First-principles data

According to r2SCAN, cubic NbMo (space group Pm-3m) has a cell volume of 33.36 Å³ and a number of atoms in the cell of 2. According to HSE06, tetragonal Ca3SnSe4 (space group P4/mmm) has a cell volume (Z = 1) of 213.0 Å³. According to r²SCAN+rVV10, cubic CsRuCl3 (space group Pm-3m) has a cell volume of 120.6 Å³ and a number of formula units Z of 1. According to PBE, Ge2BiSbTe5 (space group Cm) has a cell volume (Z = 2) of 598.4 Å³ and a volume per atom of 33.24 Å³. According to r2SCAN, Mg2ZnCl6 (space group Cm) has a cell volume of 410.0 Å³, a number of atoms in the cell of 18 and a volume per atom of 22.78 Å³. At the r²SCANh level, trigonal TaAl15C8 (space group P3m1) shows a cell volume of 316.3 Å³, a number of formula units Z of 1 and a volume per atom of 13.18 Å³. According to vdW-DF, NbAg2 (space group P6/mmm) has a cell volume (Z = 1) of 54.89 Å³ and a volume per atom of 18.30 Å³. At the r²SCAN+rVV10 level, trigonal Bi2B9S9 (space group P-3m1) shows a cell volume of 1383 Å³ and a number of formula units Z of 4.